With r2SCAN, we obtain for the La-Ag-Ga compound LaAg₇Ga₅ (space group Imm2, no. 44) a heat of formation of -0.16 eV atom⁻¹.
With LAK, we obtain for PbHg₄S₃Se₂ (space group I4mm, no. 107) a near-Fermi-level density of states (DOS, window half-width ≈ 0.2 eV) of 0.241 states/eV per atom.
Calculations on Rh5Ge (space group C2/m) (+3% biaxial strain in the (001) plane) with r2SCAN yield a near-Fermi-level density of states (DOS, window half-width ≈ 0.2 eV) of 1.198 states/eV per atom, a strain energy of 32.63 meV per atom and a mean biaxial stress (tension positive) of 11.66 GPa.
Calculations on the (001) surface of CuNbTe2 (space group P21/m) (ending in Cu over Te) with r2SCAN yield a perpendicular relaxation of the outermost copper atoms away from the slab's central plane of -0.30 Å.
Calculations on trinickel boride (Ni₃B) (space group Pnma, no. 62) with r²SCAN+DMFT at 600 K with a fixed double counting yield a magnetic-ion character at the poorer band edge in DMFT, set to 0 if gapless or if a wide band determines the gap of 0.00 %.
With r2SCAN, we obtain for the (111) face of Sc-Co-Ni-Sn compound ScCoNiSn (space group F-43m, no. 216) a γ_surf of 1.85 J/m².
Calculations on Hf vacancy in Ba3Hf2O7 (space group I4/mmm) with HSE06 yield a trap level Et − Ev (3-/4-) of 1.71 eV and a trap depth Ec − Et (3-/4-) of 3.48 eV.
Calculations on bismuth tin selenide (Bi₂Sn₂Se₅) (space group P-3m1, no. 164) with r²SCAN+rVV10 yield a Se 4p PDOS per atom integrated over occupied states of 4.5 and a centre of gravity of the occupied Se 4p states with respect to the top of the valence band of -2.89 eV.
With r2SCAN, we obtain for the Mg-Pt-Sn compound MgPt₂Sn (space group I4/mmm, no. 139) (remark: without LO-TO splitting) an ω_max(Γ) of 253 cm⁻¹.
With r2SCAN, we obtain for LuAl3O6 (space group Pbca) a volume of 10.8 Å3/atom.
Calculations on Sb replacing Ge in chalcopyrite cadmium germanium arsenide (in the growth limit that most favours this defect) with r²SCAN+rVV10 with HSE06 band edges yield a defect formation energy at the valence band maximum (q = +1) of 0.32 eV and a defect formation energy at the valence band maximum (q = 0) of 0.84 eV.
Calculations on a TaSi₄N₇(110) slab (space group F-43m, no. 216) with r2SCAN yield a γ_surf of 1.79 J/m².